First-principles data

formula & space group & system & theory & remark & result & experimental value \\
\hline
Mn₂GeI₆ & C2/m, #12 & - & r2SCAN+rVV10 & - & theoretical band gap 2.02 eV & - \\
CuAlTe₂ & I4̄2d, #122 & - & AMSET without the carriers' screening of phonons (r2SCAN's bands fitted to HSE06's, with spin-orbit coupling) & - & AMSET-calculated electron mobility μ_e at 600 K 86 cm²/(V s); (S²σ)_max (n-type, T = 600 K, AMSET) 42.2 μW/(cm K²); AMSET-predicted Seebeck coefficient α at 600 K for 10¹⁹ cm⁻³ electron doping -413 μV K⁻¹; maximum n-type thermoelectric figure of merit at 600 K for an assumed κ_L 1.20; μ_e (AMSET, 600 K, second-best axis) 84 cm²/(V s); inverse electron lifetime due to polar phonons in the impurity-free crystal at 600 K 38.5 per ps & - \\
TiRhBi & F-43m & - & DFT (r2SCAN) & - & ΔH_f -0.60 eV atom⁻¹ & - \\
VGe₂ & I4/mcm, #140 & - & DFT (r2SCAN) & - & mean interband ε″ (800–2500 nm) 41 & - \\
Hf₂Ni₂InBi & I4̄2d, #122 & - & DFT (r2SCAN) & - & minimum Hf–Ni interatomic distance 2.62 Å; minimum Ni–Bi interatomic distance 2.66 Å; minimum Ni–In interatomic distance 2.66 Å & - \\
Cs₂PuBr₄ & I4/mmm, #139 & - & r2SCAN+U & - & energy above the convex hull 6 meV/atom; ρ_calc 4.34 g/cm³ & - \\
TiMo₂Se₂S₄ & P3m1, #156 & - & r2SCAN+rVV10 & - & titanium 3d occupation number per atom 2.8; titanium 3d band centre (filled states only, Fermi level at zero) -2.50 eV; molybdenum 4d occupation number per atom 5.1; molybdenum 4d band centre (filled states only, Fermi level at zero) -3.63 eV; selenium 4p occupation number per atom 4.4; selenium 4p band centre (filled states only, Fermi level at zero) -2.85 eV & - \\
Rb₈I₃BrCl₄ & R3̄m, #166 & - & r2SCAN+rVV10 & - & n-type DOS effective mass 0.39 mₑ; effective density of states for electrons at T = 300 K 6.1e+18 per cm³; energy separation to the next conduction band 0.85 eV; hole eff. mass 4.7 mₑ; m*_DOS,h 7.6 mₑ; effective DOS N_v (T = 300 K) 5.2e+20 per cm³ & - \\
UVP & Pnma, #62 & - & DFT (r2SCAN) & - & density of states at the Fermi energy including spin-orbit interaction 0.96 per eV per atom & - \\
Ga₃AlP₄ & P4̄3m, #215 & (210)-oriented surface, a half-occupied layer of GaAl termination above 2 P, from the bulk band edges & DFT (r2SCAN) & - & surface electron affinity χ 3.61 eV & - \\
monoclinic HfO₂ & P2₁/c, #14 & complex of Y substituting for Hf and S substituting for O (Y_Hf–S_O) & PBE0 & a level of S_O–Y_Hf may be missing & transition level (+3/+1) above E_v 2.06 eV; transition level (+1/-1) above E_v 2.67 eV & - \\
CaMgIn & P4/nmm, #129 & - & DFT (r2SCAN) & - & hyperbolic bandwidth 0.28 eV; mean interband ε″ (800–2500 nm) 24 & - \\
β-Ga₂O₃(100)–HfSi₂ interface & - & - & DFT (r2SCAN) & - & γ_int -0.46 J/m2 & - \\
CaZn₂Sb₂ & P3̄m1, #164 & - & r2SCAN+rVV10 & - & averaged Ca self-IFC 56 N/m; averaged Zn self-IFC 64 N/m; averaged Sb self-IFC 115 N/m & - \\
BaSrS₂ & R3̄m, #166 & - & r2SCAN+rVV10 shifted to the HSE06 gap & - & direct absorption edge (α = 1 μm⁻¹) 3.52 eV; theoretical absorption onset relative to the band gap 0.32 eV; direct absorption edge (α = 10 μm⁻¹) 3.72 eV; α_direct at λ = 589 nm 0.00 per μm; theoretical maximum power conversion efficiency of a 0.5 μm thick solar cell from direct absorption 1.1 % & - \\
BaIrAl₃ & Imma, #74 & 193Ir Mössbauer spectroscopy & DFT (r2SCAN) & - & iridium isomer shift referenced to metallic iridium 0.65 mm/s & - \\
Rb₂Li₂ThS₄ & C2/m, #12 & - & r2SCAN+rVV10 shifted to the HSE06 gap & - & refractive index at 7° from [001] at a wavelength of 589 nm 2.11; refractive index n for 589 nm light polarised nearly normal to the b–c plane 2.18; index of refraction for b-polarized light (589 nm) 2.20 & - \\
Ta₅Ni₄P₄ & I4/m, #87 & - & DFT (r2SCAN) & - & tantalum 5d occupation number per atom 4.2; tantalum 5d band centre (filled states only, Fermi level at zero) -3.41 eV; nickel 3d occupation number per atom 8.9; nickel 3d band centre (filled states only, Fermi level at zero) -2.52 eV; phosphorus 3p occupation number per atom 3.7; phosphorus 3p band centre (filled states only, Fermi level at zero) -5.96 eV & - \\
MnFe₂Al & F4̄3m, #216 & neutral vacancy on the Al sublattice (V_Al), 32-atom simulation cell, with respect to the elemental phases & PET-OMat-S (machine-learned potential) & - & formation energy E_f 2.25 eV & - \\
patrónite (VS₄) & - & - & r2SCAN+rVV10 & - & vanadium 3d occupation number per atom 3.9; occupied V 3d band center relative to the valence band maximum -2.21 eV; sulfur 3p occupation number per atom 4.2; occupied S 3p band center relative to the valence band maximum -3.89 eV & - \\
α-MoO₃ & - & - & DFT-LDA & - & ΔH_f -2.18 eV atom⁻¹ & formation enthalpy = -180.3 kcal/mol (orthorhombic MoO3 type, 298 K) \\
NiAs-type MnSe & - & - & DFT (r2SCAN) & - & first-order pressure coefficient of the electronic gap -68.7 meV/GPa; theoretical change in band gap per unit volumetric strain 4.79 eV; theoretical V(∂E_g^dir/∂V) 2.58 eV; logarithmic derivative of the magnetic moment with respect to volume 0.24; B 69.7 GPa & - \\
TaWMo₂ & P4/mmm, #123 & - & DFT (r2SCAN) & - & R at λ = 450 nm 53 %; R at λ = 550 nm 52 %; R at λ = 633 nm 58 %; R at λ = 650 nm 59 % & - \\
BaCu₂P₂ & P4/nmm, #129 & - & PET-OMat-S (machine-learned potential) & - & volume per atom 18.4 Å^3/atom & - \\